DFT results

We ran Stillinger-Weber (force field) on CdHgZn2Te2Se2 (space group P2) and found that its cell volume per atom is 28.1 Å³/atom.
We ran r2SCAN on a random mixed crystal of ZnxMg1−xGeAs2 (x = 0.5) (space group I-42d) and found that its cell volume per atom is 23.6 Å³/atom.
We ran r2SCAN on the Zr-Zn-Pb compound Zr5ZnPb3 (space group P63/mcm) and found that its cell volume per atom is 22.0 Å³/atom.
We ran LDA on the indium gallium aluminum arsenide InGa3Al3As7 (space group R3m) and found that its cell volume per atom is 23.0 Å³/atom.
When the Ta-W-Au compound Ta5WAu2 (space group P-4m2) is calculated with r2SCAN, the cell volume per atom is 17.4 Å³/atom.
We ran r2SCAN+U on ZnCoIrO6 (space group P-31c) and found that its cell volume per atom is 10.2 Å³/atom.
When the palladium copper antimonide Pd4CuSb2 (space group P4/mmm) is calculated with r2SCAN, the cell volume per atom is 17.4 Å³/atom.
When ordered Ge0.25Sn0.75O2 (space group P2/m) is calculated with PBEsol, the cell volume per atom is 11.5 Å³/atom.
We ran r2SCAN+rVV10 on C14H9ClN2 (space group P21) and found that its cell volume per atom is 10.0 Å³/atom.
When MgCdSeS (space group P1) is calculated with WC, the cell volume per atom is 25.0 Å³/atom.
We ran r2SCAN on the Mg-Co-Ga compound Mg14CoGa (space group Amm2) and found that its cell volume per atom is 21.0 Å³/atom.
We ran r2SCAN on a random mixed crystal of ScxCa1−xSi (x = 0.5) (space group Cmcm) and found that its cell volume per atom is 20.6 Å³/atom.